Calculated properties

formula & space group & method & remark & result \\
\hline
F$_6$GeRb$_2$ & #164 & r²SCAN & - & unit cell volume (9 atoms) 140.4 Å³ \\
Au$_4$CuMg$_2$ & #139 & HSE06 & - & unit cell volume 251.0 Å³; number of formula units Z 2; volume per atom 17.93 Å³ \\
Be$_5$CdTe$_6$ & #157 & HSE06 & - & unit cell volume 289.6 Å³; number of atoms in the cell 12 \\
AlCo$_2$Ta & #225 & EAM (force field) & - & unit cell volume (16 atoms) 219.5 Å³; volume per atom 13.72 Å³ \\
LuO$_8$ScTa$_2$ & #8 & r²SCAN & - & unit cell volume (24 atoms) 343.6 Å³; volume per atom 14.31 Å³ \\
Hf2PdCu & P4/mmm & rMS-RPBEl & - & unit cell volume (Z = 1) 69.01 Å³; volume per atom 17.25 Å³ \\
Cl$_6$CsSb & #166 & HSE06 & - & unit cell volume (hexagonal axes) 837.4 Å³; number of atoms in the cell 24 \\
GeLi$_2$Te$_3$ & #36 & HSE06 & - & unit cell volume 734.2 Å³; number of atoms in the cell 24 \\
C$_{10}$H$_4$Sb$_2$S$_2$ & #14 & r2SCAN+D3(BJ) & - & unit cell volume 492.7 Å³; number of formula units Z 2; volume per atom 13.69 Å³ \\
GaPd$_2$SnSr & #129 & PBEsol & - & unit cell volume 212.2 Å³; number of formula units Z 2 \\
BaTe$_5$U$_3$ & #63 & PBE & - & unit cell volume 1227 Å³; number of atoms in the cell 36 \\
bcc Cr & - & MEAM (force field) & - & unit cell volume 23.91 Å³; number of atoms in the cell 2; volume per atom 11.96 Å³ \\
AlGa$_3$P$_4$ & #38 & r²SCAN & - & unit cell volume 325.4 Å³; number of formula units Z 2 \\
PtPdAgZn & Pmmm & PBEsol & - & unit cell volume 59.25 Å³; number of atoms in the cell 4 \\
Cl$_2$Cs$_3$F$_6$Li$_2$Sc & #164 & r²SCAN & - & unit cell volume 297.2 Å³; number of formula units Z 1; volume per atom 21.23 Å³ \\
C$_8$H$_5$Mn$_2$NO$_8$ & #2 & r2SCAN+rVV10 & - & unit cell volume (48 atoms) 479.5 Å³; volume per atom 9.990 Å³ \\
Co$_5$Fe$_3$Pt$_8$ & #38 & PET-OMat-S (machine-learned potential) & - & unit cell volume 422.5 Å³; number of formula units Z 2; volume per atom 13.20 Å³ \\
Hg$_2$SSe & #115 & PBEsol & - & unit cell volume 108.6 Å³; number of formula units Z 1 \\
ScZr3Al12 & P4mm & MACE-MPA-0 (machine-learned potential) & - & unit cell volume (16 atoms) 275.4 Å³ \\
ZrFe4P2 & P42/mnm & r²SCAN & - & unit cell volume 179.8 Å³; number of formula units Z 2 \\
LiTiPdGa & F-43m & WC & - & unit cell volume (16 atoms) 224.6 Å³ \\
wurtzite MgTe & #186 & MACE-MPA-0 (machine-learned potential) & - & unit cell volume (4 atoms) 137.9 Å³ \\
LuHfTaO6 & Pc & HSE06 & - & unit cell volume (Z = 4) 428.0 Å³ \\
zinc blende CdSe & - & Stillinger-Weber (force field) & - & unit cell volume 221.4 Å³; number of formula units Z 4; volume per atom 27.68 Å³ \\
Ag$_2$CuMn$_3$ & #156 & PBE & doubtful & unit cell volume (12 atoms) 179.2 Å³ \\
Al$_3$Ga$_2$IrSc$_3$ & #189 & PET-OMat-S (machine-learned potential) & - & unit cell volume (Z = 1) 160.5 Å³ \\
K$_2$Se$_6$Sn$_2$Zn & #130 & optB86b-vdW & - & unit cell volume 1307 Å³; number of formula units Z 4; volume per atom 29.71 Å³ \\
HfCuNi & I4mm & PBEsol & - & unit cell volume 84.91 Å³; number of formula units Z 2; volume per atom 14.15 Å³ \\
AlIn$_3$Sb$_4$ & #215 & PBE & - & unit cell volume 275.8 Å³; number of formula units Z 1 \\
Al1 Bi2 Mn1 O6 & P4/mmm, No. 123 & SevenNet-0 (machine-learned potential) & - & unit cell volume 116.7 Å³; number of formula units Z 1 \\
NbOBr2 & Imm2 & r2SCAN+D4 & - & unit cell volume 395.8 Å³; number of formula units Z 4; volume per atom 24.74 Å³ \\
cubic perovskite BaO$_3$Zr & - & MACE-MPA-0 (machine-learned potential) & - & unit cell volume 77.11 Å³; number of formula units Z 1 \\